Computed values

Crystal; Space group; System; Theory; Remark; Result
Pt3Ce; No. 221; -; r²SCAN; -; bulk modulus 188 GPa
Zr6C4As; No. 63; -; r²SCAN; -; "interband ε2 (3 eV) 13; interband ε2 (5 eV) 9.4"
Ga3Hf5S; No. 193; -; r²SCAN; -; mean interband ε2 from 800 to 2500 nm 29
YFe2Ga2C; P4/mmm; -; vdW-DF-cx; -; calculated band gap 0.0 eV
Hf2AuIn; P4/mmm; -; r²SCAN; -; "interband ε2 (0.5 eV) 46; interband ε2 (0.75 eV) 47; interband ε2 (1 eV) 43; interband ε2 (1.25 eV) 31; interband ε2 (1.5 eV) 21; interband ε2 (2 eV) 12"
Be2SnGeAs4; I-4; holes; r2SCAN + spin-orbit coupling; The undoped crystal's own electrons and holes change the coefficient by 10 μV/K or more up to 10¹⁸ per cm³ at 900 K, and the second set's often at heavier doping and lower temperature too. Those values hang on the gap, and on giving electrons and holes the same relaxation time. r2SCAN usually makes a gap too narrow. HSE06 gives these bands a gap of 1.19 eV; "Seebeck coefficient at 300 K (doping 1e+18 per cm³) 384 μV/K; Seebeck coefficient at 300 K (doping 1e+19 per cm³) 216 μV/K; Seebeck coefficient at 300 K (doping 1e+20 per cm³) 95 μV/K; Seebeck coefficient at 300 K (doping 1e+21 per cm³) 35 μV/K"
NbAlO4; No. 60; -; r²SCAN; -; bulk modulus 249 GPa
HfNi; Pnma; (001) surface, no spin; r²SCAN; -; surface energy 2.1 J/m2
V2IrC; P63/mmc; -; r²SCAN; -; "interband ε2 (3 eV) 17; interband ε2 (5 eV) 13"
D019 InTi3; -; Cu atom occupying an In lattice site, 16.7% Cu doping; OFR2; -; density of states within about 0.4 eV of the Fermi level 1.302 states/eV per atom
NpLaLi2O2Se2; No. 99; -; r²SCAN; -; "electrons per atom (filled shells, Np 5f) 4.2; band centre from the valence band top (filled shells, Np 5f) -0.26 eV; electrons per atom (filled shells, O 2p) 4.7; band centre from the valence band top (filled shells, O 2p) -4.70 eV; electrons per atom (filled shells, Se 4p) 5.0; band centre from the valence band top (filled shells, Se 4p) -3.26 eV"
MoLiP2O7; No. 4; -; r2SCAN+U; -; bulk modulus 67 GPa